Simulation summary

| crystal | symmetry | system | theory | remark | result |
|---|---|---|---|---|---|
| Mg<sub>2</sub>PdO<sub>4</sub> | Imma | hole carriers | r2SCAN + SOC | The undoped crystal's own electrons and holes change the coefficient by 10 μV/K or more up to 10¹⁹ per cm³ at 900 K, and the second set's often at heavier doping and lower temperature too. Those values hang on the gap, and on giving electrons and holes the same relaxation time. r2SCAN usually makes a gap too narrow. HSE06 gives these bands a gap of 2.47 eV | peak relaxation-time-normalized power factor at 300 K with S at least 100 μV K⁻¹ in absolute value 11 ×10¹⁰ W/(m K² s) |
| Sr<sub>4</sub>CdHgAs<sub>4</sub> | Cm | biaxially strained by +1% in the (001) plane | HSE | - | first-shell Cd bond distance (max.) 2.902 Å; out-of-plane strain ε<sub>⊥</sub> for the (001) orientation -0.988 % |
| BaSr2Mg3 | P4/mmm | - | r²SCAN | - | (ρλ)_max (worst transport axis) 25.9 ×10⁻¹⁶ Ω m² |
| Zn5Ga6Al | C2/m | - | r²SCAN | - | average Bader volume of Zn 15.3 Å³; average Bader volume of Ga 17.9 Å³; average Bader volume of Al 12.4 Å³ |